At the PBE0 level, Rb2MgF6 [P2/m, #10] shows a unit-cell volume of 167.0 Å³, a number of formula units Z of 1 and a volume per atom of 18.56 Å³.
According to PET-OMat-S (machine-learned potential), TiBi2 [Pnma, #62] has a unit-cell volume of 304.5 Å³ and a number of formula units Z of 4.
According to SevenNet-l3i5 (machine-learned potential), Ga2Ir [P4/mmm, #123] has a unit-cell volume of 52.89 Å³ and a number of formula units Z of 1.
According to DFT-PBEsol, Cd5Se3Te2 [R3m] has a unit-cell volume (hexagonal axes, 30 atoms) of 913.8 Å³.